Calculated properties

| Formula | Symmetry | System | Method | Remark | Result |
|---|---|---|---|---|---|
| orthorhombic CsPbMoF6 | Imma | - | r²SCAN+U | - | other spins edge below the valence band top 1.27 eV; other spins edge above the conduction band bottom 0.09 eV |
| antiperovskite lithium oxybromide | Pm-3m | temperature: 300 | PBEsol | - | lattice thermal conductivity in its best direction at 300 K by the Boltzmann equation in PBEsol 5.09 W/(m K); mean lattice thermal conductivity with one isotope of each element at 300 K by the Boltzmann equation in PBEsol 5.18 W/(m K); share of the heat-carrying phonons' scattering that is by four-phonon collisions at 300 K by the Boltzmann equation in PBEsol 15.0 %; free path beyond which half of the heat is carried at 300 K by the Boltzmann equation in PBEsol 23.8 nm; lattice thermal conductivity along a at 300 K by the Boltzmann equation in PBEsol 5.09 W/(m K); lattice thermal conductivity along b at 300 K by the Boltzmann equation in PBEsol 5.09 W/(m K) |
| Y3BiO3 | C2/m | O on Bi's site | r²SCAN with HSE06 band edges | - | unpaired electrons (charge +1) 0.00; unpaired electrons (charge 0) 1; unpaired electrons (charge -1) 0.00 |
| triclinic ordered AgCd0.5Zn1.5GaS4 | P1 | substitutional silicon on the gallium site (Si_Ga), site 1a: 0.98 0.99 0.51 | r²SCAN with HSE06 band edges | - | transition level above valence band (+1/0) 2.63 eV; transition level below conduction band (+1/0) 0.04 eV |
| Cs3Fe2Cl8 | C2/m | - | r²SCAN+U+rVV10 | - | nearest neighbours (Fe–Cl) 2.25 Å; nearest neighbours (Cs–Cl) 3.39 Å |
| triclinic Zr10Ni4Pt6In6Sb3Te | P1 | - | r2SCAN | - | formation energy -0.89 eV per atom |
| 1L MoTe2 on a Nb(100) electrode | - | - | r²SCAN+rVV10 with HSE06 band edges | the sheet didn't stay whole; this method failed a lab check: a barrier's change between two contacts, against spectra | electron barrier 0.644 eV; hole barrier 0.732 eV |
| rhombohedral SrBi2SnS6 | R3 | 300 K | r²SCAN+rVV10 | - | cubic forces at classical thermal displacements percent of harmonic 20; four phonon percent of heat carrying phonons scattering 9; tunnelling percent of conductivity 22 |